At the r²SCAN level, orthorhombic Ta3Pd2Pt2 (Cmmm, orthorhombic) shows an energy above hull of 99 meV/atom, a cohesive energy of 6.71 eV/atom, a states at Fermi level of 0.54 per eV per atom, an unenhanced Sommerfeld coefficient of 8.89 mJ/(mol K²), a density of 17.01 g/cm³ and a formation energy with spin-orbit coupling of -0.500 eV/atom.
At the PBEsol+DMFT level, Co4Ni (C2/m) shows an electronic heat capacity coefficient γ of 65.90 mJ/(mol K²).